With r2SCAN meta-GGA, we obtain for a (100)-oriented Ca₃Cu₄Si₄ surface (Immm, no. 71) (outermost layer Ca₃Cu₄Si₄, subsurface Ca₃Cu₄Si₄) a work function Φ of 3.82 eV. With HSE12, we obtain for a (100) film of BaMg2Ge2 (about 9 Å thick, with Zn for the outermost Mg) (remark: doubtful) a work function Φ of 3.32 eV. With r2SCAN meta-GGA, we obtain for a (111)-oriented half-Heusler TaRuSb surface (outermost layer Sb, subsurface Ru) a work function Φ of 4.67 eV. With GGA-PBEsol, we obtain for a (100)-oriented Ta₃W₂Mo₂ surface (P1̄, no. 2) (8.1 Å thick film) a work function Φ of 4.09 eV. Calculations on a (101)-oriented BaPdSn₃ surface (I4mm, no. 107) (outermost layer half a plane of Ba, subsurface Sn and Sn) with r2SCAN meta-GGA yield a work function Φ of 2.80 eV. Calculations on a (100)-oriented Pr₄TmPb₃Ge surface (Cmc2₁, no. 36) with r2SCAN meta-GGA yield a work function Φ of 4.41 eV. Calculations on a (110)-oriented La₂Pd₃Si surface (Pmm2, no. 25) with r2SCAN meta-GGA yield a work function Φ of 2.93 eV. Calculations on a (100)-oriented Heusler Fe₂VSi surface (outermost layer 2 Fe, subsurface VSi) with r2SCAN meta-GGA yield a work function Φ of 4.30 eV. Calculations on a (010)-oriented Mg₃Zn₂Ga₃ surface (Cmcm, no. 63) with r2SCAN meta-GGA yield a work function Φ of 3.81 eV. Calculations on a (110)-oriented Heusler Co₂MnGa surface (Fm3̄m, no. 225) with r2SCAN meta-GGA yield a work function Φ of 4.71 eV. Calculations on a (201̄)-oriented Nd₂OsSi₂ surface (C2/m, no. 12) with r²SCAN+rVV10 yield a work function Φ of 2.71 eV. Calculations on a (111)-oriented Ni₃ZnC surface (Pm3̄m, no. 221) (spin-paired calculation) with r2SCAN meta-GGA yield a work function Φ of 5.24 eV. Calculations on a (001)-oriented dicobalt germanide surface (Pnma, no. 62) (outermost layer Co, subsurface Ge) with r2SCAN meta-GGA yield a work function Φ of 4.64 eV. Calculations on a (101)-oriented VAuAl surface (P4/nmm, no. 129) (outermost layer Au, subsurface V) with r2SCAN meta-GGA yield a work function Φ of 3.90 eV. Calculations on the (20-21) surface of Sr3PbO (P63/mmc) with r2SCAN meta-GGA yield a work function Φ of 2.80 eV. Calculations on a (112̄1)-oriented TaFeB surface (P6̄2m, no. 189) (outermost layer FeB, subsurface Ta) with r2SCAN meta-GGA yield a work function Φ of 4.54 eV.